Within r²SCAN+U, TlCr(SO4)2 (space group No. 147) is found to have a Curie temperature of 3.9 K, a mean field temperature of 8.1 K, a Curie Weiss temperature of 8.1 K and a magnon bandwidth of 2.1 meV.

Within r²SCAN+rVV10, amorphous germanium-antimony-tellurium-selenium (17 at.% Ge, 27 at.% Sb, 50 at.% Te and 6 at.% Se) (remark: a learned potential made the glass; this method failed its lab check; its conductivities tend to be low) is found to have a Allen-Feldman thermal conductivity at 300 K of 0.146 W/(m K) and a thermal diffusivity at 300 K of 0.122 mm²/s.

Within DFT-PBEsol, In2AlTe4 (space group No. 121) is found to have a volume of 33.9 Å³ per atom.

Within DFT-PBEsol, Ru6Ag6ZnAlGe2Si2 (space group P4mm) is found to have a density of 10.01 g/cm³, an energy above competing phases of 50 meV/atom and a states at Fermi level of 0.47 per eV per atom.

Within DFT-r2SCAN, Ba3In2Ga2Ge4 (space group No. 164) is found to have a mean interband ε2 from 800 to 2500 nm of 12.

Ag2Al2TeSe3 (space group No. 5) was studied in DFT-PBEsol, where its formation energy equals -0.49 eV per atom.

Within DFT-HSE06, P on Al's site in InAlP2 (space group P-4m2) is found to have an emission width at 300 K (electron capture at charge +2) of 0.33 eV.

Within DFT-r2SCAN, YMgCu2Ge2 (space group No. 164) is found to have a resistivity times mean free path along worst axis of 16.9 ×10⁻¹⁶ Ω m².

InAlS2 (space group C2/m) was studied in DFT-HSE06, where its calculated least direct gap equals 1.55 eV and its calculated band gap with spin-orbit coupling equals 1.01 eV.

Ni3Co4Pt3 (space group No. 156) was studied in MACE-MPA-0 (machine-learned potential), where its formation energy equals 0.02 eV per atom.

Cs2In2As2O7 (space group No. 44) was studied in r²SCAN with spin–orbit coupling, where its r2SCAN gap with the coupling equals 3.17 eV.

Within DFT-r2SCAN, ordered CdSe0.4Te0.6 (space group No. 160) (remark: without LO-TO splitting) is found to have a highest zone-center phonon frequency of 187 cm⁻¹.

lanthanum triiodide (space group No. 63) was studied in r²SCAN+rVV10, where its elastic constant (C44) equals 6.7 GPa, its elastic constant (C55) equals 20.1 GPa and its elastic constant (C66) equals 10.1 GPa.

Within DD-RSH-CAM, tungsten in an interstitial position in ceria (cerium(IV) oxide) (space group No. 225) is found to have a zero phonon line (hole capture at charge +3) of 2.57 eV, a relaxation energy (hole capture at charge +3) of 0.69 eV, a mean phonon energy (hole capture at charge +3) of 57 meV, a lower bound on the Huang Rhys factor (hole capture at charge +3) of 12.1, a classical barrier to nonradiative capture (hole capture at charge +3) of 1.28 eV and an emission peak if radiative (hole capture at charge +3) of 1.88 eV.

Holes in CsDyS2 (space group R-3m) was studied in r²SCAN with spin–orbit coupling, where its Seebeck coefficient at 900 K (doping 1e+18 per cm³) equals 750 μV/K, its Seebeck coefficient at 900 K (doping 1e+19 per cm³) equals 552 μV/K, its Seebeck coefficient at 900 K (doping 1e+20 per cm³) equals 358 μV/K and its Seebeck coefficient at 900 K (doping 1e+21 per cm³) equals 190 μV/K.

Within DFT-r2SCAN, MgHgZn2S4 (space group No. 121) is found to have a net magnetic moment of 0.00 μB per atom.

Within r²SCAN+U, CuCrTeO6 (space group No. 102) is found to have a resistivity times mean free path along worst axis of 605 ×10⁻¹⁶ Ω m² and a spin polarisation of current of 100 %.

La2ScTe2S2 (space group No. 139) was studied in r²SCAN+rVV10, where its colour CIELAB (L*) equals 61, its colour CIELAB (a*) equals -1, its colour CIELAB (b*) equals -8 and its colour CIELAB (C*) equals 8.

Within DFT-r2SCAN, Pr3Ni6Ga2 (space group No. 229) is found to have a shear modulus of 45 GPa and a Young's modulus of 116 GPa.

Within r²SCAN with spin–orbit coupling, holes in C2H3CuN4S (space group No. 14) (remark: The holes are so heavy that they may hop rather than move in bands, which the calculation assumes) is found to have a Seebeck coefficient at 600 K (doping 1e+18 per cm³) of 849 μV/K, a Seebeck coefficient at 600 K (doping 1e+19 per cm³) of 650 μV/K, a Seebeck coefficient at 600 K (doping 1e+20 per cm³) of 452 μV/K and a Seebeck coefficient at 600 K (doping 1e+21 per cm³) of 253 μV/K.

Within r²SCAN with HSE06 band edges, a molybdenum vacancy in wolframite-type magnesium molybdate is found to have a unpaired electrons (charge -2) of 2, a unpaired electrons (charge -3) of 1 and a unpaired electrons (charge -6) of 0.00.

Ni2Cu4Al9 (space group No. 164) (at 20 GPa) was studied in DFT-PBEsol, where its volume equals 12.6 Å³ per atom.

W4AlGeC2 (space group No. 187) was studied in DFT-HSE06, where its lowest optical phonon at the zone centre (negative if imaginary) equals 53.03 cm⁻¹.

Zr4Co3Ru (space group No. 47) was studied in r²SCAN with spin–orbit coupling, where its spin magnetisation equals 0.28 T.